[strained cells' levels (r²SCAN, without spin-orbit coupling)] indium gallium nitride InGa3N4 in Cm: holes' deformation potential = 2.4 eV